DFT results

Q: What does r²SCAN+rVV10 with HSE06 band edges give for Pa-3 SrN2O6(111) on R3m Sb2TeSe2(0001)?
A: The valence offset (film less substrate) is -4.39 eV.